rocksalt LaS [Fm-3m, #225] was studied in r²SCAN with the coupling to phonons, where its Sommerfeld coefficient γ (r2SCAN, SOC-corrected where applicable) equals 4.07 mJ/(mol K²). As measured, it has a Sommerfeld coefficient of 3.28 mJ/(mol K²). TiN was studied in r²SCAN with the coupling to phonons, where its Sommerfeld coefficient γ (r2SCAN, SOC-corrected where applicable) equals 3.36 mJ/(mol K²). In the lab, it shows a Sommerfeld coefficient of 3.3 mJ/(mol K²) (B1, low-temperature specific heat). Within r²SCAN with the coupling to phonons, WC-type VN [P-6m2, #187] is found to have a Sommerfeld coefficient γ (r2SCAN, SOC-corrected where applicable) of 0.45 mJ/(mol K²). Experimentally, VN (B1, Fm-3m) has a Sommerfeld coefficient of 8.6 mJ/(mol K²) (low-temperature specific heat). C49-TiSi2 was studied in r²SCAN with the coupling to phonons, where its Sommerfeld coefficient γ (r2SCAN, SOC-corrected where applicable) equals 2.16 mJ/(mol K²). In the lab, TiSi2 (face-centred orthorhombic, Fddd) shows a Sommerfeld coefficient of 3.36 mJ/(mol K²) (single crystal, low-temperature heat capacity).